First-principles data

[DFT-PBE] trigonal Co6TiGe3Si3 in No. 156: total magnetic moment = 0.32 μB per formula unit
[DFT (LDA)] tetragonal Ni3Pd3Mn2 in No. 99 (remark: another spin order may be lower): total magnetic moment = 8.80 μB per formula unit
[DFT-PBEsol] triclinic Ga2CoFeMn8 in No. 2 (remark: doubtful; another spin order may be lower): total magnetic moment = 5.25 μB per formula unit
[r2SCAN+rVV10] Cs2CdZn5O7 in Pmn21: total magnetic moment = 0.00 μB per formula unit